{"compound": "tetragonal HfZrPd4Zn2", "space_group": "P4/mmm", "method": "r2SCAN meta-GGA", "energy above hull [meV/atom]": 29, "cohesive energy [eV/atom]": 4.60, "states at Fermi level [per eV per atom]": 0.54, "unenhanced Sommerfeld coefficient [mJ/(mol K²)]": 10.08, "density [g/cm³]": 10.62, "formation energy with spin-orbit coupling [eV/atom]": -0.671}
{"compound": "Zr2Mn3Ir", "space_group": "R-3m", "method": "r2SCAN meta-GGA", "energy above hull [meV/atom]": 0.0, "cohesive energy [eV/atom]": 5.17, "states at Fermi level [per eV per atom]": 0.80, "unenhanced Sommerfeld coefficient [mJ/(mol K²)]": 11.28, "density [g/cm³]": 9.14, "formation energy with spin-orbit coupling [eV/atom]": -0.471}
{"compound": "tetragonal Sr2MgZn3Ga4", "space_group": "P-4m2", "method": "r2SCAN meta-GGA", "energy above hull [meV/atom]": 39, "cohesive energy [eV/atom]": 2.49, "states at Fermi level [per eV per atom]": 0.40, "unenhanced Sommerfeld coefficient [mJ/(mol K²)]": 9.5, "density [g/cm³]": 5.33}
{"compound": "orthorhombic La5AuSe4", "space_group": "Immm", "method": "r2SCAN+rVV10", "energy above hull [meV/atom]": 24, "cohesive energy [eV/atom]": 5.55, "states at Fermi level [per eV per atom]": 0.66, "unenhanced Sommerfeld coefficient [mJ/(mol K²)]": 15.6, "density [g/cm³]": 7.01, "formation energy with spin-orbit coupling [eV/atom]": -1.978}
{"compound": "ScNiIn5", "space_group": "P4/mmm", "method": "r2SCAN meta-GGA", "energy above hull [meV/atom]": 14, "cohesive energy [eV/atom]": 3.26, "states at Fermi level [per eV per atom]": 0.44, "unenhanced Sommerfeld coefficient [mJ/(mol K²)]": 7.21, "density [g/cm³]": 7.58}
{"compound": "tetragonal Mg2NiIn", "space_group": "P4/mmm", "method": "r2SCAN meta-GGA", "energy above hull [meV/atom]": 54, "cohesive energy [eV/atom]": 2.74, "states at Fermi level [per eV per atom]": 0.36, "unenhanced Sommerfeld coefficient [mJ/(mol K²)]": 3.40, "density [g/cm³]": 5.14}
{"compound": "tetragonal La2Pt4Ga3Ge", "space_group": "P-4m2", "method": "r2SCAN meta-GGA", "energy above hull [meV/atom]": 0.0, "cohesive energy [eV/atom]": 5.37, "states at Fermi level [per eV per atom]": 0.50, "unenhanced Sommerfeld coefficient [mJ/(mol K²)]": 11.7, "density [g/cm³]": 11.41, "formation energy with spin-orbit coupling [eV/atom]": -1.050}
{"compound": "monoclinic V2FeSi2", "space_group": "C2/m", "method": "r2SCAN meta-GGA", "energy above hull [meV/atom]": 162, "cohesive energy [eV/atom]": 5.01, "states at Fermi level [per eV per atom]": 0.40, "unenhanced Sommerfeld coefficient [mJ/(mol K²)]": 4.75, "density [g/cm³]": 5.54}
{"compound": "tetragonal Mg3WPt12", "space_group": "P4/mmm", "method": "r2SCAN meta-GGA", "energy above hull [meV/atom]": 2, "cohesive energy [eV/atom]": 5.63, "states at Fermi level [per eV per atom]": 0.76, "unenhanced Sommerfeld coefficient [mJ/(mol K²)]": 28.8, "density [g/cm³]": 17.74, "formation energy with spin-orbit coupling [eV/atom]": -0.526}
{"compound": "Ag8AlSn2", "space_group": "P-1", "method": "r2SCAN meta-GGA", "energy above hull [meV/atom]": 68, "cohesive energy [eV/atom]": 2.97, "states at Fermi level [per eV per atom]": 0.26, "unenhanced Sommerfeld coefficient [mJ/(mol K²)]": 6.8, "density [g/cm³]": 9.31, "formation energy with spin-orbit coupling [eV/atom]": 0.041}
{"compound": "orthorhombic LaScCu10", "space_group": "Pmmm", "method": "r2SCAN meta-GGA", "energy above hull [meV/atom]": 18, "cohesive energy [eV/atom]": 4.05, "states at Fermi level [per eV per atom]": 0.54, "unenhanced Sommerfeld coefficient [mJ/(mol K²)]": 15.2, "density [g/cm³]": 7.77}
{"compound": "rhombohedral ScAu3Al7", "space_group": "R-3c", "method": "r2SCAN meta-GGA", "energy above hull [meV/atom]": 31, "cohesive energy [eV/atom]": 4.08, "states at Fermi level [per eV per atom]": 0.19, "unenhanced Sommerfeld coefficient [mJ/(mol K²)]": 5.0, "density [g/cm³]": 7.16, "formation energy with spin-orbit coupling [eV/atom]": -0.532}
{"compound": "SrPd2Zn9", "space_group": "I41/amd", "method": "r2SCAN meta-GGA", "energy above hull [meV/atom]": 6, "cohesive energy [eV/atom]": 2.30, "states at Fermi level [per eV per atom]": 0.49, "unenhanced Sommerfeld coefficient [mJ/(mol K²)]": 13.8, "density [g/cm³]": 7.58}
{"compound": "SrMgAu4Sn2", "space_group": "R-3m", "method": "r2SCAN meta-GGA", "energy above hull [meV/atom]": 66, "cohesive energy [eV/atom]": 3.44, "states at Fermi level [per eV per atom]": 0.31, "unenhanced Sommerfeld coefficient [mJ/(mol K²)]": 5.92, "density [g/cm³]": 10.52, "formation energy with spin-orbit coupling [eV/atom]": -0.476}
{"compound": "orthorhombic NbZn5", "space_group": "Cmmm", "method": "r2SCAN meta-GGA", "energy above hull [meV/atom]": 39, "cohesive energy [eV/atom]": 2.40, "states at Fermi level [per eV per atom]": 0.27, "unenhanced Sommerfeld coefficient [mJ/(mol K²)]": 3.78, "density [g/cm³]": 7.92}
{"compound": "monoclinic Al(SeO3)2·2H2O", "space_group": "P21/c", "method": "r2SCAN+rVV10", "energy above hull [meV/atom]": 64, "cohesive energy [eV/atom]": 4.03, "states at Fermi level [per eV per atom]": 0.07, "unenhanced Sommerfeld coefficient [mJ/(mol K²)]": 2.4, "density [g/cm³]": 3.26}
{"compound": "rhombohedral HfV2Fe9", "space_group": "R-3m", "method": "r2SCAN meta-GGA", "energy above hull [meV/atom]": 119, "cohesive energy [eV/atom]": 4.83, "states at Fermi level [per eV per atom]": 0.48, "unenhanced Sommerfeld coefficient [mJ/(mol K²)]": 13.6, "density [g/cm³]": 8.21, "formation energy with spin-orbit coupling [eV/atom]": -0.026}
{"compound": "monoclinic Cu2AuCl6", "space_group": "C2/c", "method": "r2SCAN+U+rVV10", "energy above hull [meV/atom]": 68, "states at Fermi level [per eV per atom]": 0.61, "unenhanced Sommerfeld coefficient [mJ/(mol K²)]": 12.87, "density [g/cm³]": 4.35, "formation energy with spin-orbit coupling [eV/atom]": -0.556}
{"compound": "La4Rh12B3As", "space_group": "Im-3m", "method": "r2SCAN meta-GGA", "energy above hull [meV/atom]": 51, "cohesive energy [eV/atom]": 5.82, "states at Fermi level [per eV per atom]": 0.61, "unenhanced Sommerfeld coefficient [mJ/(mol K²)]": 28.8, "density [g/cm³]": 9.60}
{"compound": "tetragonal CaRh2SiP", "space_group": "I4mm", "method": "r2SCAN meta-GGA", "energy above hull [meV/atom]": 0.0, "cohesive energy [eV/atom]": 5.29, "states at Fermi level [per eV per atom]": 0.54, "unenhanced Sommerfeld coefficient [mJ/(mol K²)]": 6.40, "density [g/cm³]": 6.30}
{"compound": "tetragonal VFeRhPd", "space_group": "P4mm", "method": "r2SCAN meta-GGA", "energy above hull [meV/atom]": 84, "cohesive energy [eV/atom]": 4.94, "states at Fermi level [per eV per atom]": 0.46, "unenhanced Sommerfeld coefficient [mJ/(mol K²)]": 4.32, "density [g/cm³]": 9.57}
{"compound": "NbMnIr6", "space_group": "P-6m2", "method": "r2SCAN meta-GGA", "energy above hull [meV/atom]": 47, "cohesive energy [eV/atom]": 6.97, "states at Fermi level [per eV per atom]": 0.55, "unenhanced Sommerfeld coefficient [mJ/(mol K²)]": 10.40, "density [g/cm³]": 18.7, "formation energy with spin-orbit coupling [eV/atom]": -0.418}
{"compound": "cubic CaPt3O4", "space_group": "Pm-3n", "method": "r2SCAN meta-GGA", "energy above hull [meV/atom]": 27, "cohesive energy [eV/atom]": 5.05, "states at Fermi level [per eV per atom]": 0.13, "unenhanced Sommerfeld coefficient [mJ/(mol K²)]": 2.40, "density [g/cm³]": 11.71, "formation energy with spin-orbit coupling [eV/atom]": -1.230}
{"compound": "tetragonal FeCo2InC", "space_group": "P4/mmm", "method": "r2SCAN meta-GGA", "energy above hull [meV/atom]": 222, "cohesive energy [eV/atom]": 4.70, "states at Fermi level [per eV per atom]": 0.58, "unenhanced Sommerfeld coefficient [mJ/(mol K²)]": 6.90, "density [g/cm³]": 8.71}